DFT results

PdHf₂N (No. 63), uniaxial [100] strain of +3%, laterally clamped; DFT-HSE06; computed electronic band gap 0.00 eV
BeCu₃LiSi₂SeS₆ (No. 9), (010) face; DFT-r2SCAN; surface ionization potential (IP) 4.37 eV